Computed values

According to r²SCAN, the (20-1) surface of moganite (SiO2) (space group C2/c) has a surface energy γ of 1.07 J m⁻². Experimentally, SiO2 (amorphous) has a mean surface energy of 0.259 J/m² (296 K, surface enthalpy, dried precipitated silica gel, heat of solution calorimetry).

At the r²SCAN level, the (103) face of RhPd$_2$Be$_3$ (space group P4/mmm, #123) shows a surface energy γ of 2.21 J m⁻².

According to r²SCAN, the (213) face of FeNi (space group I4$_1$/amd, #141) has a surface energy γ of 2.40 J m⁻².

According to r²SCAN, the (001) face of trizinc diarsenate (space group P2$_1$/c, #14) has a surface energy γ of 0.63 J m⁻².

According to r²SCAN, the (001) face of SrRh$_2$O$_4$ (space group Pmmn, #59) (outermost layer a half layer of Rh, subsurface Sr) has a surface energy γ of 1.62 J m⁻².

At the r²SCAN level, the (010) surface of Au3CuGa2 (space group Pmmn) (10.7 Å film) shows a surface energy γ of 0.80 J m⁻².

At the PET-OMat-S (machine-learned potential) level, the (11-20) surface of Rh2Co4Pt (space group R3m) (5.2 Å film) shows a surface energy γ of 2.30 J m⁻².

At the r²SCAN level, the (110) face of CaMnB$_4$ (space group Pbam, #55) shows a surface energy γ of 2.49 J m⁻².

At the r²SCAN level, the (10$\bar{1}$2) face of MgGa$_2$ (space group P6$_3$/mmc, #194) (outermost layer a half layer of Mg, subsurface Ga) shows a surface energy γ of 0.90 J m⁻².

At the r²SCAN level, the (511) surface of Aurivillius-phase SrBi2Ta2O9 (space group Cmc21) shows a surface energy γ of 1.13 J m⁻².

According to r²SCAN+rVV10, the (100) face of CdC$_2$O$_2$N$_2$H$_6$I$_2$ (space group P$\bar{1}$, #2) has a surface energy γ of 0.24 J m⁻².

According to SevenNet-0+D3(BJ) (machine-learned potential), the (100) face of ordered Hg$_{0.8}$Zn$_{0.2}$S (space group I$\bar{4}$m2, #119) (8.1 Å slab) has a surface energy γ of 0.35 J m⁻².

At the r²SCAN level, the (010) surface of Fe7Al3 (space group C2/m) shows a surface energy γ of 2.18 J m⁻².

At the r²SCAN+rVV10 level, the (001) face of InAsTe (space group Pnma, #62) shows a surface energy γ of 0.18 J m⁻².

At the r²SCAN level, the (110) face of Pd$_9$Te$_4$ (space group P2$_1$/c, #14) shows a surface energy γ of 0.72 J m⁻².

According to r²SCAN, the (110) surface of NiAlSi (space group F-43m) (no spin) has a surface energy γ of 1.79 J m⁻².

At the r²SCAN level, the (01$\bar{1}$2) face of LiFeSe$_2$ (space group P3m1, #156) (remark: perhaps lowered by a distortion) shows a surface energy γ of 0.26 J m⁻².

According to vdW-DF3-opt1, the (11$\bar{2}$0) face of BaGeOsO$_6$ (space group P312, #149) (7.7 Å slab) (remark: doubtful: it includes the strain energy of another functional's geometry) has a surface energy γ of 0.65 J m⁻².

According to r²SCAN, the (01-12) surface of Th2N2Se (space group P-3m1) has a surface energy γ of 1.02 J m⁻².

At the r²SCAN level, the (110) face of L21 ScPd$_2$Al (outermost layer ScPd$_2$Al, subsurface ScPd$_2$Al) shows a surface energy γ of 1.37 J m⁻².

According to r²SCAN, the (100) face of inverse spinel dizinc stannate (space group P4$_3$22, #95) has a surface energy γ of 1.18 J m⁻².

According to GGA-PBEsol, the (010) face of ordered Cd$_{0.5}$Zn$_{0.5}$Te (space group Pmc2$_1$, #26) (7.7 Å slab) has a surface energy γ of 0.26 J m⁻².

According to r²SCAN, the (10-10) surface of Zr5CuBi3 (space group P63/mcm) has a surface energy γ of 1.03 J m⁻².

According to r²SCAN, the (210) face of hafnium dioxide (space group Pca2$_1$, #29) has a surface energy γ of 1.57 J m⁻².

According to r²SCAN, the (110) face of NaBeB$_3$O$_6$ (space group Pna2$_1$, #33) (outermost layer O, subsurface Na) has a surface energy γ of 1.11 J m⁻².

According to MACE-MPA-0 (machine-learned potential), the (11-20) surface of Mg2LaZn2Sn2 (space group R-3m) (11.7 Å film) has a surface energy γ of 0.53 J m⁻².

According to HSE, the (110) surface of FeB-type TiSi (space group Pnma) (7.9 Å film) (remark: doubtful: it includes the strain energy of another functional's geometry) has a surface energy γ of 1.98 J m⁻².

According to r²SCAN+rVV10, the (001) face of K$_3$BAs$_2$ (space group C2/c, #15) (outermost layer K, subsurface As) has a surface energy γ of 0.34 J m⁻².

At the r²SCAN level, the (310) face of TcMn$_2$Os (space group P4/mmm, #123) shows a surface energy γ of 2.84 J m⁻².

At the r²SCAN+U+rVV10 level, the (10$\bar{1}$) face of monoclinic MnSO$_3$·3H$_2$O (outermost layer H (out of OH), subsurface OH, OH, S, O (out of OH), H, O, Mn, OH$_2$, O, O, OH$_2$, Mn, O, H, OH, S, OH, OH, OH, OH, S, OH and H) shows a surface energy γ of 0.54 J m⁻².

At the r²SCAN+rVV10 level, the (211) face of Ba$_8$As$_5$Cl (space group I$\bar{4}$, #82) shows a surface energy γ of 0.66 J m⁻².

According to r²SCAN, the (22$\bar{4}$3) face of ScSn$_2$ (space group P6$_2$22, #180) has a surface energy γ of 0.82 J m⁻².